First-principles data

At the r2SCAN level, the (11-20) surface of CaMgCu2P2 [P-3m1] (5.9 Å film) shows an E_vac − E_CBM of 3.73 eV.

At the r2SCAN level, the (1 1 0) facet of anosovite-type Ta3N5 (terminated by 2 N over N, from the bulk band edges) shows an E_vac − E_CBM of 4.23 eV.

According to r2SCAN+rVV10+SOC, the (1 1 0) facet of TiTl2Cl2Br4 [C2/m, monoclinic] (11.5 Å thick) has an E_vac − E_CBM of 5.03 eV.

At the r2SCAN+rVV10 level, the (010) surface of AgInTeS [Cc] (ending in Ag over InTeS, from the bulk band edges) shows an E_vac − E_CBM of 4.83 eV.